compound & symmetry & case & theory & remark & surface energy [J/m²] \\
\hline
WFe4SiB2 & I4/mcm, tetragonal & (110)-oriented surface & DFT-r2SCAN & - & 2.5 \\
TiRu2Pt2Al3 & P4mm, tetragonal & (110)-oriented surface, thickness t = 8.7 Å & DFT-PBEsol & - & 1.9 \\
Al2BP2As & I-4m2, tetragonal & (100)-oriented surface, thickness t = 3.6 Å & optB86b-vdW & doubtful: it includes the strain energy of another functional's geometry & 0.8 \\
cubic strontium zirconate & - & (211)-oriented surface & DFT-r2SCAN & - & 1.4 \\
MgHf3N4 & I4/mmm, tetragonal & (100)-oriented surface & DFT-r2SCAN & - & 1.6 \\
TiHg & P4/mmm, tetragonal & (110)-oriented surface & DFT-r2SCAN & - & 1.4 \\
TiGe & Pnma, orthorhombic & (001)-oriented surface, terminated by Ti over Ge & DFT-r2SCAN & - & 1.3 \\
LiCa7Mg15GaO24 & P3m1 & (10-11) surface & DFT-r2SCAN & - & 1.3 \\
InSn & P4/mmm & (211) surface & r²SCAN+rVV10 & perhaps lowered by a distortion & 0.4 \\
HfCo2Si2 & I4/mmm, tetragonal & (001)-oriented surface, NM calculation & DFT-r2SCAN & - & 2.2 \\
Zr4GaC2 & Cmcm, orthorhombic & (130)-oriented surface & DFT-r2SCAN & - & 1.8 \\
ThAl2 & I4_1/amd, tetragonal & (112)-oriented surface & DFT-r2SCAN & - & 1.3 \\
InAl2F9 & P321, trigonal & (0001)-oriented surface & DFT-r2SCAN & - & 1.1 \\
Nb3Al2C & P4_132, cubic & (100)-oriented surface, terminated by Nb over Al & DFT-r2SCAN & - & 2.8 \\
AgCdBeBS4 & I-4, tetragonal & (101)-oriented surface & r²SCAN+rVV10 & - & 0.8 \\
Hf3TiP4 & P3m1, trigonal & (11-20)-oriented surface, thickness t = 5.4 Å & r²SCAN+SOC & doubtful: it includes the strain energy of another functional's geometry & 1.8 \\
Bi3RhZrIr3O14 & C2, monoclinic & (001)-oriented surface & DFT-r2SCAN & - & 1.1 \\
Au2Al & Fm-3m, cubic & (110)-oriented surface, thickness t = 17.0 Å & DFT (LDA) & doubtful: it includes the strain energy of another functional's geometry & 1.1 \\
Bi2(SO4)3 & R-3 & (0001) surface, ending in BiO3 over S3O3 & DFT-r2SCAN & - & 0.2 \\
KCdAsO4 & R-3 & (0001) surface & DFT-r2SCAN & - & 0.2 \\
Mg3Gd & Fm-3m, cubic & (110)-oriented surface, thickness t = 7.7 Å & optB86b-vdW+U+SOC & not the ground state; doubtful: it includes the strain energy of another functional's geometry & 1.0 \\
Li2Pt3B & P4332 & (110) surface & DFT-r2SCAN & - & 1.3 \\
Fe2Al & P-3m1 & (01-11) surface & DFT-r2SCAN & - & 2.1 \\
wolframite indium niobate & - & (010)-oriented surface, thickness t = 5.8 Å & DFT-r2SCAN & - & 0.9 \\
MoRu6 & C2/m, monoclinic & (001)-oriented surface, thickness t = 11.9 Å & optB88-vdW & doubtful: it includes the strain energy of another functional's geometry & 3.0 \\
Bi2GeS4 & Pnma, orthorhombic & (011)-oriented surface, terminated by S over BiS & r²SCAN+rVV10 & - & 0.4 \\
Tb3AlC & Pm-3m & (310) surface & r²SCAN+rVV10 & - & 1.5 \\
Hg3Te2Br2 & I2_13, cubic & (100)-oriented surface, terminated by half a plane of Br over half a plane of Hg, half a plane of Br and Hg & r²SCAN+rVV10 & - & 0.4 \\
Zr2Zn & I4/mmm, tetragonal & (110)-oriented surface & DFT-r2SCAN & - & 1.7 \\
YGe3 & Cmcm, orthorhombic & (130)-oriented surface & r²SCAN+rVV10 & - & 1.1 \\
Y4IrTe & Pnma, orthorhombic & (100)-oriented surface & DFT-r2SCAN & - & 0.9 \\
Nb3Al2 & P4/mbm & (100) surface, 13.9 Å film & DFT-PBEsol & - & 2.6 \\